Computed values

With r²SCAN, we obtain for Zr3Cu4Ge6 (I4/mmm) an ε1 at 633 nm of -1.7 and an imaginary part of the dielectric function at 633 nm of 24. Calculations on ZnCuTe2 (I-42d, no. 122) with r2SCAN+rVV10 yield an ε1 at 633 nm of 0.83 and an imaginary part of the dielectric function at 633 nm of 0.89. Calculations on TiMg3ScSb4 (Cmc21, no. 36) with r2SCAN+rVV10 yield a density of 5.07 g/cc, a decomposition energy (negative if stable) of 160 meV/atom, a cohesive energy of 3.36 eV atom⁻¹ and a N(EF) of 0.43 per eV per atom. Calculations on K6Ni3Si46 (Pm-3) (no spin) with HSE yield a volume per atom of 19.7 Å³ per atom. With r2SCAN with HSE06 band edges, we obtain for a bromine-on-sulfur substitution in Nd10S19 (P42/n, no. 86) (site 2a at 0.25 0.25 0.25, in the growth that favours it most) an E_form at the VBM (q = +1) of -0.31 eV and an E_form at the VBM (q = 0) of 0.86 eV. With r²SCAN, we obtain for CoPd2Te2 (Ibam) a density of states at the Fermi level of 0.39 per eV per atom. With PET-OMat-S (machine-learned potential), we obtain for Al2Zr5Si3 (R-3m, no. 166) an elastic modulus C44 of 69.04 GPa and a ν (Hill average) of 0.367. With r²SCAN, we obtain for In2Ir2Sr (P21/m, no. 11) a volume per atom of 22.8 Å³ per atom. With r²SCAN, we obtain for Zr4Hf2Sc (R-3m, no. 166) a stiffness coefficient c11 of 156 GPa, a stiffness coefficient c12 of 57.8 GPa, a stiffness coefficient c13 of 58.1 GPa, a stiffness coefficient c33 of 160 GPa, a stiffness coefficient c44 of 36.4 GPa and a stiffness coefficient c14 of 1.7 GPa. With r²SCAN, we obtain for Lu2Ni2In (Cmmm) an E_form of -0.55 eV atom⁻¹. Calculations on In2Ba4Te2Se5 (P4/mbm, no. 127) (at 300 K) with r2SCAN+rVV10 yield a 50% thermal conductivity accumulation frequency at 100 nm grain size of 34 cm⁻¹ and a 90% thermal conductivity accumulation frequency at 100 nm grain size of 81 cm⁻¹. Calculations on W2LuCsO8 (P2/c, no. 13) (at 600 K) with r²SCAN yield a median free path ℓ of the phonons that carry heat of 3.2 nm, a median group velocity vg of the heat carriers of 1.9 km s⁻¹ and a median phonon lifetime (heat-carrying modes) of 2.3 ps. With r²SCAN, we obtain for La8Ge5Se (I-4, no. 82) an E_form of -1.12 eV atom⁻¹. With r²SCAN, we obtain for PuMg2AgO6 (R3, no. 146) a nearest-neighbour Pu–O distance of 2.00 Å, a nearest-neighbour Mg–O distance of 2.04 Å and a nearest-neighbour Ag–O distance of 2.27 Å. Calculations on Mo2WVNb (P21/m, no. 11) with r²SCAN yield a niobium 4d occupation number per atom of 4.3, a barycentre of the filled part of the Nb 4d band referenced to the Fermi energy of -2.19 eV, a vanadium 3d occupation number per atom of 3.8, a barycentre of the filled part of the V 3d band referenced to the Fermi energy of -1.54 eV, a tungsten 5d occupation number per atom of 4.9 and a barycentre of the filled part of the W 5d band referenced to the Fermi energy of -2.45 eV. With r2SCAN+rVV10, we obtain for Ga2MgTe2Se2 (P1, no. 1) (at 600 K) a κ_lat (a axis) of 2.0 W m-1 K-1, a lattice thermal conductivity along the b axis of 2.2 W m-1 K-1 and a c-axis lattice thermal conductivity of 3.0 W m-1 K-1. With r²SCAN, we obtain for CsPrC2O6 (P-1, no. 2) (remark: without LO-TO splitting) an ω_max(Γ) of 1592 cm⁻¹. Calculations on a random alloy of Pb0.867Hg0.133Te (Fm-3m) with HSE yield a calculated bandgap energy of 0.70 eV. With r2SCAN+rVV10, we obtain for C10H22N4O10 (C2) a hole effective mass along the b axis of 7.1 m_e and a hole effective mass along the c axis of 15 m_e. Calculations on AlWBa2O6 (Fm-3m, no. 225) with GGA-PBEsol yield a volume per atom of 12.3 Å³ per atom. Calculations on CuY2La (P4mm, no. 99) with r2SCAN+SOC (remark: doubtful) yield a ⟨vF⟩ of 2.396 10⁵ m/s. Calculations on V5TaS2 (Immm, no. 71) with r²SCAN yield an absorption cross section per unit volume of a small sphere in water from 400 to 700 nm of 10 μm²/μm³ and an absorption cross section per unit volume of a small sphere in water from 700 to 1350 nm of 4.2 μm²/μm³. With r²SCAN, we obtain for cubic double perovskite TaYbBa2O6 an unsigned on-site spin magnetic moment (Yb, w/ SOC) of 0.86 Bohr magnetons and a total spin magnetic moment with spin-orbit coupling of 0.91 μB per formula unit. With r²SCAN, we obtain for In2Mg5Sr (Immm, no. 71) a ρλ figure of merit along the worst transport axis of 20.7 ×10⁻¹⁶ Ω m². Calculations on Zr2Au3 (I4/mmm) with r²SCAN yield a Zr-site field-gradient asymmetry parameter of 0.00, an unsigned quadrupole coupling constant (QCC) of Zr of 1.04 MHz and a highest nuclear quadrupole resonance frequency of zirconium of 0.312 MHz. With r²SCAN, we obtain for Y3Cu2Ag (P4/mmm) a nearest-neighbour Y–Cu distance of 3.00 Å and a nearest-neighbour Y–Ag distance of 3.12 Å. With r²SCAN, we obtain for WMo (P4/nmm) an imaginary part of the interband dielectric function at 3 eV of 24 and an imaginary part of the interband dielectric function at 5 eV of 26. Calculations on C7H6N4Se (P-1) with rVV10 yield a lattice constant a of 3.828 Å, a unit-cell edge length b of 8.333 Å, a c-axis lattice parameter of 12.49 Å, a density of 1.915 g/cc and a mean nearest-neighbour distance of 1.246 Å. Calculations on alpha-lanthanum sulfide with LDA (remark: doubtful: it includes the strain energy of another functional's geometry) yield an E_form of -2.33 eV atom⁻¹. As measured, it has a formation enthalpy of -1184.1 kJ/mol, or -2.4545 eV/atom (rhomb, 298 K). With r2SCAN+rVV10, we obtain for Y8AsP3Te3 (R-3m, no. 166) a ⟨q_Bader⟩(Y) of 1.62 e, a ⟨q_Bader⟩(As) of -1.93 e, a ⟨q_Bader⟩(P) of -2.17 e and a ⟨q_Bader⟩(Te) of -1.50 e. Calculations on CeZnPN (R-3m) with r²SCAN yield a hole effective mass in the ab plane of 0.63 m_e and a hole effective mass along the c axis of 5.9 m_e. Calculations on 27R-silicon carbide (-1.5% uniaxial strain along [1-100]) with GW (G0W0@r2SCAN) yield a calculated bandgap energy of 2.65 eV. In experiments on unstrained SiC (8H, P63mc), the band gap is 2.86 eV (indirect, exciton gap).